We ran r2SCAN on ZnSnGePAs (#1) and found that its atomic volume is 22.0 Å^3/atom.